Calculated properties

Crystal & Space group & Case & Functional & Remark & Result \\
\hline
monoclinic Nb2Ta & C2/m, #12 & +1% uniaxial deformation along [100] & MS1 & - & electronic density of states near the Fermi level (within about 0.2 eV) 1.415 states/eV per atom; mean magnitude of the group velocity on the Fermi surface 4.756 10⁵ m/s; E_strained − E_unstrained 0.680 meV per atom; uniaxial stress (tension positive) 1.175 GPa \\
YPdAg & Cmcm & - & r2SCAN+rVV10 & - & total magnetic moment per atom 0.00 μB per atom \\
tetragonal AgGeRh2 & P4/mmm, #123 & ordered P4/mmm structure with 33% unlike-atom pairs & RPA@r2SCAN & - & ΔE relative to the Fm-3m configuration -72.95 meV per atom \\
ErAgSn & P63mc & - & r2SCAN + spin-orbit coupling & The undoped crystal's own electrons and holes change the coefficient by 10 μV/K or more up to 10²⁰ per cm³ at 300 K, up to 10²⁰ at 600 K and up to 10²¹ at 900 K, and the second set's often at heavier doping and lower temperature too. Those values, of which some even have their sign reversed, hang on the overlap, and on giving electrons and holes the same relaxation time. r2SCAN can close a real gap. In the DFT code and without spin-orbit coupling, HSE06 gives these bands no gap & undoped a-axis Seebeck coefficient at 300 K -13 uV/K; undoped a-axis Seebeck coefficient at 600 K -25 uV/K; undoped a-axis Seebeck coefficient at 900 K -31 uV/K; Seebeck coefficient along c at zero doping and T = 300 K -15 uV/K; Seebeck coefficient along c at zero doping and T = 600 K -27 uV/K; Seebeck coefficient along c at zero doping and T = 900 K -31 uV/K \\
hexagonal CHfTa2 & P63/mmc, #194 & under 15 GPa & DFT (LDA) & - & electronic density of states near the Fermi level (within about 0.2 eV) 0.850 states/eV per atom \\
glassy Ge0.36Se0.35As0.29 & - & - & r2SCAN with HSE06's shift & a learned potential made the glass & optical constant n at 1550 nm 3.749 \\
tetragonal Au5Ca4Mg & P4/mmm, #123 & - & DFT-r2SCAN & - & reflectivity at 450 nm 56 %; reflectivity at 550 nm 61 %; reflectivity at 633 nm 59 %; reflectivity at 650 nm 58 % \\
CoRh2Se6 & - & slab cut parallel to the (100) plane, around 9 Å in thickness, indices relative to the ordered structure's axes & DFT-r2SCAN & - & calculated band-gap energy 0.00 eV \\
P-3m1 BaMg2Bi2(0001) on F-43m AlSb(110) & - & - & r2SCAN+rVV10 & - & work of separation (WoS) 0.65 J/m^2; closest atomic contact across the interface 2.73 angstrom; interfacial dipole -0.79 eV \\
LiH2PO3 & Pna21 & - & DFT-HSE06 & - & calculated smallest valence-to-conduction band separation at the same k-point 8.95 eV; calculated band gap with SOC 8.95 eV \\
tetragonal Ba4LaO5 & I4, #79 & - & r2SCAN+rVV10 & - & density ρ 6.39 g/cc; energy above the lowest-energy combination of other phases 17 meV per atom; cohesive energy of the solid 5.64 eV per atom; total density of states (TDOS) at E_F 0.21 per eV per atom \\
K3NaBe2F8 & P-3m1 & - & DFT-r2SCAN & - & hull distance 0.0 meV per atom; cohesive energy of the solid 4.61 eV per atom; density ρ 2.68 g/cc \\
zinc gallate (100) (Fd-3m)/lead titanate (210) (P4mm) & - & - & r2SCAN+rVV10 & - & closest atomic contact across the interface 1.82 angstrom \\
orthorhombic Ag4Ba3In4 & Immm, #71 & - & DFT-r2SCAN & - & free-carrier plasma frequency 3.86 eV; rms band velocity at the Fermi level 4.90 ×10⁵ m/s; resistivity–mean free path product (ρλ) 17.7 ×10⁻¹⁶ Ω m²; minimum unscreened plasma frequency 3.04 eV; largest principal plasma frequency 4.33 eV; resistivity × MFP along the best axis 14.0 ×10⁻¹⁶ Ω m² \\
orthorhombic Ba2CrHO3 & Immm, #71 & - & r2SCAN shifted to the HSE06 gap & - & refractive index at 589 nm for light polarized along a 2.30; refractive index n_b at 589 nm 2.09; real part of the refractive index for E ∥ c at 589 nm 2.10 \\
EuPt2Si2 & P4/nmm & - & DFT-r2SCAN & - & elastic constant C11 212 GPa; elastic constant C12 72.0 GPa; elastic constant C13 123 GPa; elastic constant C33 213 GPa; elastic constant C44 68.7 GPa; elastic constant C66 11.2 GPa \\